Crystal & Symmetry & Case & Theory & Result \\
\hline
orthorhombic Nb$_3$B$_4$ & Immm, no. 71 & +1.2% strain applied along the [100] axis & PBEsol+DMFT & Sommerfeld parameter γ 5.166 mJ/(mol K²) \\
orthorhombic Mg$_2$RhZn & Cmcm, no. 63 & - & DFT (r2SCAN) & convex hull distance ΔE$_{hull}$ 0.0 meV atom⁻¹; cohesive energy of the solid 3.01 eV atom⁻¹; N(E$_F$) 0.33 per eV per atom; bare electronic specific heat coefficient γ 3.16 mJ/(mol K²); D$_{calc}$ 5.44 g/cc \\